Cu16Hg7MnGe8S32 (Cm) by r²SCAN (remark: the magnetic order is undecided) -> max. atomic moment 4.20 μ_B, net magnetization 0.05 T, E(lowest non-FM order) − E(FM) 0.0 meV per magnetic atom
intermetallic Pd5Zn (Cmcm) by r²SCAN (remark: the magnetic order is undecided) -> max. atomic moment 0.15 μ_B, net magnetization 0.07 T, magnitude of the spin polarization at the Fermi level 27 %, E(lowest non-FM order) − E(FM) 0.0 meV per magnetic atom